{"formula": "LaSc0.875In0.125O3", "sg": "Pnma", "case": "substitutionally disordered alloy", "xc": "r2SCAN", "average nearest-neighbor distance d(In–O) [angstrom]": 2.16, "average nearest-neighbor distance d(Sc–O) [angstrom]": 2.11}